DFT results

Within GGA-PBEsol, CrCuTe4 (No. 10) (biaxially strained by -1.5% in the (100) plane) is found to have a net spin moment of 0.41 μB per atom. Ba2CeFe2O6 (R-3m) was studied in r2SCAN+U, where its net spin moment equals 0.00 μB per atom. Within GGA-PBEsol, CeZnIn (P63/mmc) (+0.75% biaxial strain in the (11-20) plane) (remark: doubtful) is found to have a net spin moment of 0.27 μB per atom. Cr7Pt (I4/mmm) was studied in GGA-PBEsol (remark: doubtful), where its net spin moment equals 0.30 μB per atom. GdNiSn (No. 62) was studied in r²SCAN, where its net spin moment equals 0.00 μB per atom. Within r2SCAN+rVV10, Hg5(SO4)S4 (No. 82) is found to have a net spin moment of 0.00 μB per atom. PdUSe6 (No. 2) was studied in r2SCAN+rVV10, where its net spin moment equals 0.00 μB per atom. Zn7Ni8CoO16 (No. 166) was studied in r2SCAN+U (remark: the magnetic order is undecided), where its net spin moment equals 0.03 μB per atom.